Computed values

vdW-DF-cx run on Ta3NbTe8 in R-3m finished: unit-cell volume (hexagonal axes) = 957.7 Å³, number of formula units Z = 3